First-principles data

r²SCAN+U+rVV10 run on VBr4 [P-42m] finished: cell volume = 167.5 Å³, number of atoms in the cell = 5, volume per atom = 33.49 Å³
DFT-LDA run on InF3 [R-3c, No. 167] (remark: doubtful: it relaxed to a cell whose proportions differ from the given one's by over 8%) finished: cell volume (hexagonal axes, Z = 6) = 314.1 Å³, volume per atom = 13.09 Å³